crystal  space group  functional  result
Si3C  Pmn21, orthorhombic  PET-OMat-S (machine-learned potential)  unit cell volume (8 atoms) 119.0 Å³
PtAu5  Cmmm, orthorhombic  rMS-RPBEl  cell volume V (12 atoms) 200.7 Å³
ScCrSe2S  P-1, triclinic  DFT (r2SCAN)  volume of the conventional unit cell 209.6 Å³; number of atoms in the cell 10
Ba2PbZrO6  P4/mbm, tetragonal  DFT (r2SCAN)  unit-cell volume 304.8 Å³; number of formula units Z 2
NiP  Cmcm  DFT-PBEsol  unit-cell volume 94.46 Å³; number of formula units Z 4
NbSe2 (niobium diselenide)  P63/mmc, hexagonal  r2SCAN+rVV10  cell volume (6 atoms) 132.9 Å³
LiNbOsSn  F-43m, cubic  PET-MAD-S 1.6 (machine-learned potential)  cell volume 255.4 Å³; number of atoms in the cell 16; volume per atom 15.96 Å³
Hf6CdAg5  Cmm2, orthorhombic  N12  unit-cell volume 462.8 Å³; number of atoms in the cell 24
InAl2PSb2  Cm, monoclinic  PET-OMat-S (machine-learned potential)  volume of the conventional unit cell 341.6 Å³; number of formula units Z 2; volume per atom 28.46 Å³
WMoSe4  Cmm2, orthorhombic  r2SCAN+rVV10  unit-cell volume 253.0 Å³; number of atoms in the cell 12
Li3PTe4  I-42m, tetragonal  hybrid DFT (HSE06)  cell volume (Z = 2) 472.8 Å³
anti-ReO3-type sodium nitride  -  hybrid DFT (HSE06)  cell volume (Z = 1) 103.8 Å³; volume per atom 25.96 Å³
Ag2Te3  Immm, orthorhombic  r2SCAN+SOC  cell volume (Z = 2) 289.1 Å³; volume per atom 28.91 Å³
SnSrTi2O6  Fm-3m  SevenNet-0 (machine-learned potential)  unit cell volume (Z = 4) 491.7 Å³
MoTiSiC3  P3m1, trigonal  DFT-PBEsol  cell volume 71.47 Å³; number of atoms in the cell 6
TaSi2C3  P3m1, trigonal  rev-vdW-DF2  unit cell volume (6 atoms) 67.40 Å³; volume per atom 11.23 Å³
Cs2SnCl2I2  I4/mmm, tetragonal  hybrid DFT (HSE06)  cell volume 614.5 Å³; number of formula units Z 2
BaSrHf2O6  I-42m, tetragonal  DFT-PBEsol  volume of the unit cell (20 atoms) 278.3 Å³
Pt4Ge3Sb2Te3  P1  r2SCAN+rVV10  volume of the conventional unit cell 254.0 Å³; number of atoms in the cell 12
PbBrI  R-3m, rhombohedral  PET-OMAD-S+D3(BJ) (machine-learned potential)  volume of the unit cell (hexagonal axes) 632.6 Å³; number of formula units Z 6
HfZrTiS6  Cm, monoclinic  r2SCAN+D3(BJ)  unit cell volume 385.8 Å³; number of formula units Z 2; volume per atom 21.43 Å³
InAl5N5P  P3m1, trigonal  MACE-MPA-0 (machine-learned potential)  conventional cell volume 153.4 Å³; number of atoms in the cell 12
TaW3Se8  Imm2, orthorhombic  GFN1-xTB (tight binding)  unit cell volume 444.6 Å³; number of atoms in the cell 24
HfNbSi2  Pmmm, orthorhombic  DFT-PBE  conventional cell volume 66.89 Å³; number of formula units Z 1